First-principles data

1. β-MgMoO4: r²SCANh formation energy per atom -2.47 eV atom⁻¹ [measured: formation enthalpy -329.9 kcal/mol (298 K)]
2. Ce2Ta3O8Se2 in Pnnm, No. 58: r²SCAN formation energy per atom -3.01 eV atom⁻¹